Simulation summary

With r2SCAN+rVV10, we obtain for Cs2AgBr3 (Pnma) an E_above_hull of 3 meV per atom, a cohesion energy of 3.05 eV/atom and a density of 4.46 g cm⁻³. With r2SCAN meta-GGA, we obtain for tetragonal CuSrAs<sub>2</sub> (I4/mmm, tetragonal) an unscreened free-carrier plasma energy ħω_p of 4.64 eV, a smallest principal Drude plasma energy ħω_p of 0.99 eV, a lowest plasmon energy ħω_pl of 14.65 eV, a −ε′/ε″ (633 nm) of 1.5 and a solar energy absorption of an opaque layer of 41 %. With r2SCAN+rVV10, we obtain for MgAl2Te4 (I-42m) (at 600 K) an upper cut-off frequency enclosing 50% of the integrated spectral thermal conductivity κ(ω) for 100 nm grains of 50 cm^-1 and an upper cut-off frequency enclosing 90% of the integrated spectral thermal conductivity κ(ω) for 100 nm grains of 87 cm^-1. With r2SCAN+rVV10, we obtain for non-crystalline B<sub>2</sub>O<sub>3</sub>-SiO<sub>2</sub>-ZrO<sub>2</sub> (molar ratio 43.9:40.3:15.8) (remark: a learned potential made the glass; this method failed its lab check; its conductivities tend to be low) a κ<sub>AF</sub> at 600 K of 0.751 W m⁻¹ K⁻¹. With r2SCAN+rVV10, we obtain for R-3m Bi(0001) on Fm-3m PbSe(111) (remark: this method failed a lab check: work of separation) a work of separation of 0.37 J/m². With r2SCAN meta-GGA, we obtain for orthorhombic NiErSi<sub>2</sub> (Cmcm, orthorhombic) an absorption cross section per unit volume of a small sphere in water from 400 to 700 nm of 15 μm²/μm³ and an absorption cross section per unit volume of a small sphere in water from 700 to 1350 nm of 7.7 μm²/μm³. Calculations on Cs2NaNpCl6 (I4/m) with HSE06 hybrid DFT yield a computed bandgap of 3.75 eV. With r2SCAN+rVV10, we obtain for monoclinic Zr<sub>2</sub>PdSe<sub>6</sub> (C2/m, monoclinic) an E<sub>f</sub> of -1.03 eV/atom. Calculations on hexagonal CdSHBr (P6<sub>3</sub>mc, hexagonal) with r2SCAN+rVV10 yield an E<sub>f</sub> of -0.64 eV/atom. With r2SCAN+rVV10, we obtain for La3AuTe2 (C2/m) a 5s-projected electron count per Te site in the occupied bands of 1.6, an occupied Te 5s band center relative to the Fermi level of -11.89 eV, a 5p-projected electron count per Te site in the occupied bands of 4.4 and an occupied Te 5p band center relative to the Fermi level of -3.59 eV. Calculations on hexagonal MnHf<sub>6</sub>AsP (P-6, hexagonal) (AFM stacking of FM (0001) layers) with optPBE-vdW (remark: doubtful) yield a magnetization M of 0.00 μB/atom. Calculations on 3R-tungsten disulfide (sheared by +1.5% between the [1-100] and [11-20] axes) with r2SCAN+D3(BJ) yield a computed bandgap of 1.15 eV. Experimentally, unstrained WS2 (3R, R3m) has an optical gap of 2.07 eV.